Calculations on Ti6ON5 [C2/m] with anisotropic Eliashberg theory in r2SCAN yield a T$_{c}$ (anisotropic Eliashberg, r2SCAN) of 18.3 K.